Computed values

Task: estimate the PBEsol result for Li₄CaP₂ (space group R-3m).
Answer: heat of formation -0.85 eV/atom

Task: estimate the r2SCAN result for LiO₃ (space group Imm2).
Answer: heat of formation -0.66 eV/atom

Q: What does r2SCAN+rVV10 give for AlCr₃VTe₈ (space group R3m)?
A: The heat of formation is -0.46 eV/atom.

Q: What does r2SCAN+rVV10 give for Ti₅As₂ (space group C2/m)?
A: The heat of formation is -0.80 eV/atom.